InSn2SbSe5 (Cmc21) by r2SCAN+rVV10 shifted to the HSE06 gap => refractive index at 589 nm (along a) 5.84, refractive index at 589 nm (along b) 4.57, refractive index at 589 nm (along c) 5.16
Li₂CrSnF₆ (P1) by r2SCAN+U shifted to the HSE06 gap => refractive index at 589 nm (at 29° from b) 1.61, refractive index at 589 nm (at 40° from c) 1.64, refractive index at 589 nm (at 40° from a) 1.65
NaLaCdBr₆ (P-31c) by r2SCAN+rVV10 shifted to the HSE06 gap => refractive index at 589 nm (across c) 1.93, refractive index at 589 nm (along c) 1.90
Zn(VO)₂(PO₄)₂ (Fdd2) by r2SCAN+U shifted to the HSE06 gap => refractive index at 589 nm (along a) 2.16, refractive index at 589 nm (along b) 1.91, refractive index at 589 nm (along c) 2.04
K₂NaZnB₅O₁₀ (C2/c) by r2SCAN shifted to the HSE06 gap => refractive index at 589 nm (along a) 1.53, refractive index at 589 nm (along b) 1.54, refractive index at 589 nm (perpendicular to the ab plane) 1.55
Na₂Ag₂NpSe₄ (C2/m) by r2SCAN shifted to the HSE06 gap => refractive index at 589 nm (perpendicular to the ab plane) 2.72, refractive index at 589 nm (at 3° from b) 2.99, refractive index at 589 nm (at 3° from a) 3.19
CaAcPH2 (Cmcm) by r2SCAN shifted to the HSE06 gap => refractive index at 589 nm (along a) 3.31, refractive index at 589 nm (along b) 3.41, refractive index at 589 nm (along c) 3.21
FrMgNiF₆ (Imma) by r2SCAN+U shifted to the HSE06 gap => refractive index at 589 nm (along a) 1.64, refractive index at 589 nm (along b) 1.55, refractive index at 589 nm (along c) 1.63
KAuNpS3 (Cmcm) by r2SCAN+rVV10 shifted to the HSE06 gap => refractive index at 589 nm (along a) 3.12, refractive index at 589 nm (along b) 2.41, refractive index at 589 nm (along c) 3.29
Y₃Ge₆N₁₁ (P4bm) by r2SCAN shifted to the HSE06 gap => refractive index at 589 nm (across c) 2.30, refractive index at 589 nm (along c) 2.29
CuScSnSeS2 (Cmcm) by r2SCAN shifted to the HSE06 gap => refractive index at 589 nm (along a) 3.95, refractive index at 589 nm (along b) 3.88, refractive index at 589 nm (along c) 3.80
CsHgScCl₆ (P312) by r2SCAN+rVV10 shifted to the HSE06 gap => refractive index at 589 nm (across c) 1.79, refractive index at 589 nm (along c) 1.75
Fr₃AmF₈ (I4/mmm) by r2SCAN shifted to the HSE06 gap => refractive index at 589 nm (across c) 1.69, refractive index at 589 nm (along c) 1.71
Rb4OBr2 (I4/mmm) by r2SCAN+rVV10 shifted to the HSE06 gap => refractive index at 589 nm (across c) 1.63, refractive index at 589 nm (along c) 1.71
Cs₂Ag₂ZrTe₄ (C222) by r2SCAN+rVV10 shifted to the HSE06 gap => refractive index at 589 nm (along a) 2.83, refractive index at 589 nm (along b) 2.78, refractive index at 589 nm (along c) 2.80
RaCoOsO₆ (P312) by r2SCAN+U shifted to the HSE06 gap => refractive index at 589 nm (across c) 2.90, refractive index at 589 nm (along c) 2.61
Sr₃V₂S₈ (R-3m) by r2SCAN shifted to the HSE06 gap => refractive index at 589 nm (across c) 3.60, refractive index at 589 nm (along c) 3.06
ordered Cs₀.₅Rb₀.₅FeBr₄ (P-1) by r2SCAN+U+rVV10 shifted to the HSE06 gap => refractive index at 589 nm (at 30° from a) 1.88, refractive index at 589 nm (at 57° from c) 1.90, refractive index at 589 nm (at 34° from c) 1.92
C₈H₁₂Br₂O (P-1) by r2SCAN+rVV10 shifted to the HSE06 gap => refractive index at 589 nm (at 13° from a) 1.66, refractive index at 589 nm (at 42° from b) 1.74, refractive index at 589 nm (at 18° from c) 1.80
CsBi3S5 (Pnma) by r2SCAN+rVV10 shifted to the HSE06 gap => refractive index at 589 nm (along a) 3.52, refractive index at 589 nm (along b) 3.63, refractive index at 589 nm (along c) 3.54
FrSbCl₄ (C2/m) by r2SCAN+rVV10 shifted to the HSE06 gap => refractive index at 589 nm (at 55° from c) 1.91, refractive index at 589 nm (at 30° from a) 2.04, refractive index at 589 nm (along b) 2.06
Na₃NiCr₂S₆ (C2/m) by r2SCAN shifted to the HSE06 gap => refractive index at 589 nm (along b) 2.64, refractive index at 589 nm (at 6° from c) 2.90, refractive index at 589 nm (nearly perpendicular to the bc plane) 3.51
C28H16N10NiS4 (I-4) by r2SCAN+rVV10 shifted to the HSE06 gap => refractive index at 589 nm (across c) 2.39, refractive index at 589 nm (along c) 2.23
Rb₃Ba₂NpTe₆ (C2/m) by r2SCAN+rVV10 shifted to the HSE06 gap => refractive index at 589 nm (at 10° from a) 2.03, refractive index at 589 nm (along b) 2.22, refractive index at 589 nm (at 28° from c) 2.84